PBEsol gives ScZr2ZnCu2Al3 in Amm2 a unit cell volume of 298.3 Å³ and a number of atoms in the cell of 18. PBEsol predicts that rhombohedral La2AuAl6Ge4 in R-3m, no. 166 has a unit cell volume (hexagonal axes) of 821.0 Å³, a number of formula units Z of 3 and a volume per atom of 21.05 Å³. r²SCAN gives Sc2Hf2N3 in C2/m a unit cell volume of 184.9 Å³ and a number of formula units Z of 2. r2SCANh predicts that HoNiSb in F-43m has a conventional cell volume (Z = 4) of 247.0 Å³. HSE06 gives MgO in R3m a unit-cell volume (hexagonal axes) of 213.3 Å³ and a number of atoms in the cell of 18. r²SCAN gives rhombohedral Sr10N5Br4Cl in R-3m, no. 166 a cell volume (hexagonal axes) of 1454 Å³ and a number of formula units Z of 3. r²SCAN gives monoclinic HfTa2C3 in P2/m, no. 10 a unit cell volume of 138.2 Å³ and a number of formula units Z of 2. r2SCAN+rVV10 gives Rb3HgCl5 in I4/mcm a unit cell volume (Z = 4) of 1103 Å³. r²SCAN gives rutile CrO2 in P42/mnm, no. 136 a cell volume V (6 atoms) of 56.46 Å³. SevenNet-l3i5+D3(BJ) (machine-learned potential) gives monoclinic SrCd2F6 in C2/m, no. 12 a volume of the unit cell of 314.2 Å³ and a number of atoms in the cell of 18. revPBE predicts that MgNiH3 in Pm-3m has a volume of the unit cell (5 atoms) of 38.21 Å³. PBE predicts that trigonal In2AlP2As in P3m1, no. 156 has a unit cell volume of 152.5 Å³, a number of formula units Z of 1 and a volume per atom of 25.42 Å³. LDA gives rhombohedral Bi2Te3 a cell volume (hexagonal axes, 15 atoms) of 493.5 Å³. PBEsol gives cubic TiCuZnIn in F-43m, no. 216 a unit cell volume (Z = 4) of 246.3 Å³ and a volume per atom of 15.39 Å³. r2SCAN+U predicts that Rb4Mn3F12 in I41/amd has a volume of the unit cell (Z = 4) of 1214 Å³. r²SCAN gives triclinic AgZn3InS5 in P1, no. 1 a unit cell volume (20 atoms) of 428.9 Å³.